DFT results

[DFT (r2SCAN)] Ni8SiP2 (No. 71): elastic constant (C11) = 318 GPa, elastic constant (C12) = 168 GPa, elastic constant (C13) = 192 GPa, elastic constant (C22) = 303 GPa, elastic constant (C23) = 164 GPa, elastic constant (C33) = 270 GPa
[r²SCAN+rVV10] CsCuNpS3 (No. 63): elastic constant (C11) = 93.1 GPa, elastic constant (C12) = 20.7 GPa, elastic constant (C13) = 14.8 GPa, elastic constant (C22) = 47.7 GPa, elastic constant (C23) = 19.7 GPa, elastic constant (C33) = 125 GPa
[DFT (r2SCAN)] 3R beta-cuprous thiocyanate (No. 160): elastic constant (C11) = 58.2 GPa, elastic constant (C12) = 32.8 GPa, elastic constant (C13) = 35.9 GPa, elastic constant (C33) = 223 GPa, elastic constant (C44) = 7.4 GPa, elastic constant (C14) = 1.8 GPa
[DFT (r2SCAN)] CsSb2F7 (C2/c): elastic constant (C11) = 41.5 GPa, elastic constant (C12) = 13.8 GPa, elastic constant (C13) = 12.1 GPa, elastic constant (C22) = 31.3 GPa, elastic constant (C23) = 9.8 GPa, elastic constant (C33) = 24.7 GPa
[DFT (r2SCAN)] Sc4Sb3P (Cmmm): elastic constant (C44) = 34.1 GPa, elastic constant (C55) = 71.1 GPa, elastic constant (C66) = 33.4 GPa
[DFT (r2SCAN)] Ca2PdAu (No. 123): elastic constant (C11) = 91.5 GPa, elastic constant (C12) = 42.0 GPa, elastic constant (C13) = 41.5 GPa, elastic constant (C33) = 87.3 GPa, elastic constant (C44) = 26.0 GPa, elastic constant (C66) = 24.1 GPa
[DFT (r2SCAN)] La6Mg23Te (No. 225): elastic constant (C11) = 63.9 GPa, elastic constant (C12) = 28.2 GPa, elastic constant (C44) = 30.1 GPa
[DFT (r2SCAN)] Y4InSn3 (Pmm2): elastic constant (C44) = 33.9 GPa, elastic constant (C55) = 20.5 GPa, elastic constant (C66) = 73.7 GPa
[DFT (r2SCAN)] Sc4Ru7As6 (No. 229): elastic constant (C11) = 330 GPa, elastic constant (C12) = 110 GPa, elastic constant (C44) = 99.6 GPa
[r²SCAN+rVV10] Ba3Ge4P6 (No. 11): elastic constant (C44) = 20.3 GPa, elastic constant (C55) = 48.6 GPa, elastic constant (C66) = 24.4 GPa, elastic constant (C15) = -1.4 GPa, elastic constant (C25) = 0.5 GPa, elastic constant (C35) = -0.1 GPa
[DFT (r2SCAN)] V6CrNi (No. 65): elastic constant (C11) = 332 GPa, elastic constant (C12) = 129 GPa, elastic constant (C13) = 139 GPa, elastic constant (C22) = 262 GPa, elastic constant (C23) = 195 GPa, elastic constant (C33) = 275 GPa
[DFT (r2SCAN)] MgTaB4 (No. 191): elastic constant (C11) = 625 GPa, elastic constant (C12) = 56.4 GPa, elastic constant (C13) = 48.7 GPa, elastic constant (C33) = 382 GPa, elastic constant (C44) = 119 GPa